DFT results

HSE predicts that lanthanum copper tin selenide (LaCuSnSe3) [Cmcm] has a computed band gap of 1.78 eV.

r²SCAN predicts that Ti4InC2Se [P-6m2] has a unscreened plasma energy of free electrons of 2.88 eV, a least unscreened plasma energy over polarisations of 2.05 eV, a lowest plasmon of 16.53 eV, a sunlight absorbed by an opaque piece of 48 %, a daylight through a 10 nm film of 28 % and a width of hyperbolic range of 0.00 eV.

HSE gives LuNbCo4 intermetallic [F-43m] a computed band gap of 0.00 eV.

r²SCAN predicts that barium technetium oxide (Ba4Tc3O10) [I4/mmm] has an electrons per atom (filled shells, Ba 5p) of 5.9, a band centre from the valence band top (filled shells, Ba 5p) of -12.04 eV, an electrons per atom (filled shells, Tc 4d) of 4.8, a band centre from the valence band top (filled shells, Tc 4d) of -3.68 eV, an electrons per atom (filled shells, O 2p) of 5.1 and a band centre from the valence band top (filled shells, O 2p) of -3.77 eV.